MACE-MPA-0 (machine-learned potential) run on Mo₂Ti [P3̄m1] finished: unit-cell volume (Z = 1) = 47.52 Å³
HSE06 run on W3Nb [Pmm2] finished: unit-cell volume (8 atoms) = 132.2 Å³